DFT (r2SCAN) run on pyrite-type MgF2 finished: magnetic moment = 0.00 μB/formula unit
DFT (r2SCAN) run on La2CeAu2Zn2Si4 (Immm) finished: magnetic moment per formula unit = 1.13 μB
DFT (r2SCAN) run on CuPd3F9 (Cc) finished: magnetic moment per formula unit = 0.00 μB
DFT (r2SCAN) run on YMgNi (Cmcm) finished: magnetic moment = 0.00 μB per formula unit
DFT (r2SCAN) run on FeNi6 (R-3) finished: net magnetic moment = 7.20 μB per formula unit
DFT (r2SCAN) run on Ga2O (P4/nmm) finished: net magnetic moment = 0.00 μB per formula unit
DFT-PBE run on CaBeSiO4 (I-4) finished: magnetic moment = 0.00 μB per formula unit
DFT (r2SCAN) run on SrIrSi3 (I4mm) finished: magnetic moment = 0.00 μB/formula unit
DFT (r2SCAN) run on GdIrH2 (Cmcm) (remark: the magnetic order is undecided) finished: magnetic moment per formula unit = 0.00 μB
r2SCAN+U run on melilite-type Ba2FeGe2O7 finished: net moment = 0.00 μB/formula unit
DFT-PBEsol run on Mg6Au3Sn (P4/mmm) finished: total magnetic moment = 0.00 μB per formula unit
DFT (r2SCAN) run on Fe2Ru3IrSn2 (Pn-3m) finished: total spin moment = 9.1 μB per formula unit
DFT (r2SCAN) run on Li2Ti3ReSi3 (Amm2) finished: magnetic moment per formula unit = 0.00 μB
DFT (r2SCAN) run on LaNiSnH2 (P63/mmc) finished: net magnetic moment = 0.00 μB/formula unit
LDA+SOC run on MnFeSe2 (P-4m2) (remark: other calculations of this phase find no net moment) finished: net moment = 3.11 μB/formula unit
DFT (r2SCAN) run on Zn3In2N4 (P63/mmc) finished: total magnetization per formula unit = 0.00 μ_B
DFT-PBEsol run on BaCaMn2Bi4 (P4mm) (remark: not the ground state) finished: magnetic moment = 7.67 μB/formula unit
DFT (r2SCAN) run on Cs2Ge5 (P63/mmc) finished: total spin moment = 0.00 μB per formula unit
DFT (r2SCAN) run on Hf3ZnO (Cmcm) finished: magnetic moment = 0.00 μB/formula unit
DFT (r2SCAN) run on Fe2CoPt (R3m) (remark: another spin order may be lower) finished: total spin moment per formula unit = 7.94 μB
mBEEF run on Ba2FeF6 (I4/mmm) (remark: other calculations of this phase find no net moment) finished: magnetic moment per formula unit = 4.00 μB
DFT (r2SCAN) run on Ir2FeGa (P4/mmm) finished: net magnetic moment = 4.42 μB per formula unit
DFT (LDA) run on L12 Mn3Ge (Pm-3m) (remark: other calculations of this phase find no net moment) finished: net magnetic moment = 4.72 μB/formula unit
DFT (r2SCAN) run on CoNi2CuAl2 (P-3m1) finished: total magnetic moment per formula unit = 0.00 μB